When the (10-11) facet of La3TiBi5 [P63/mcm] (terminated by a half-occupied layer of TiBi2, with La beneath) is calculated with r²SCAN+rVV10, the mean in-plane tensile surface stress is 1.4 N/m. We ran r²SCAN on IrAg2Zn5 [I4/mmm] and found that its ρ × λ (worst axis) is 20.3 ×10⁻¹⁶ Ω m². We ran r²SCAN+rVV10 on the silver (110)–1L-MoS2 interface and found that its unrelaxed work of adhesion is 0.791 J m⁻², its height of the monolayer above the substrate surface is 2.469 Å and its WF of the contact is 4.139 eV. We ran HSE06 with spin–orbit coupling on holes in AgCuCdSiTe4 [I-4] and found that its peak relaxation-time-normalized power factor at 300 K is 5.3 ×10¹⁰ W/(m K² s), its peak relaxation-time-normalized power factor at 600 K is 18 ×10¹⁰ W/(m K² s) and its peak relaxation-time-normalized power factor at 900 K is 37 ×10¹⁰ W/(m K² s). When Au2Ag2SnSb [I4mm] (at the lattice parameters of Au2Cu2SnSb) is calculated with DFT-LDA, the electronic density of states near the Fermi level (within about 0.2 eV) is 0.296 states/eV per atom. When Pt hopping between interstitial positions in zinc-blende indium monophosphide (charge state +1, unpaired electrons: 1) is calculated with RPA+ on HSE06's orbitals (remark: The program warned of lost_moment), the energy barrier for migration in three dimensions is 0.96 eV. We ran PET-OMat-S (machine-learned potential) on Ti6SnBi2 [P-62m] and found that its incompressibility is 99 GPa. We ran r²SCAN on KCl2 [C2/m] and found that its static k value is 8.0. When La3PtCu3 [Imm2] is calculated with r²SCAN, the imaginary part of the interband dielectric function at 3 eV is 10 and the imaginary part of the interband dielectric function at 5 eV is 5.5. We ran r²SCAN on sodium hydrogen phosphoramidate [P63] and found that its no is 1.564 and its refractive index for light polarized along the c axis is 1.530. When Zn6As5 [R-3c] is calculated with r²SCAN, the Fermi-level density of states is 0.39 per eV per atom. We ran r²SCAN on MgNiRh [Imma] and found that its Fermi-level density of states is 0.64 per eV per atom.